First-principles data

tetragonal La2YRh4Sn3 [P-4m2]
functional: DFT-r2SCAN
crystal density: 8.39 g/cm^3

monoclinic Re2CN3 [P2_1]
functional: DFT-r2SCAN
crystal density: 12.87 g/cm^3
cohesive energy (E_coh): 5.78 eV atom⁻¹
DOS(E_F): 0.439 per eV per atom

amorphous Si61La23Al16 oxide
functional: a learned potential
density (d): 3.303 g/cm^3
total atom concentration: 67.803 atoms/nm³
coordination number averaged over all cations: 4.684

triclinic Na6Ba3Zr26N39 [P1]
functional: DFT-r2SCAN
crystal density: 5.36 g/cm^3
DOS(E_F): 0.224 per eV per atom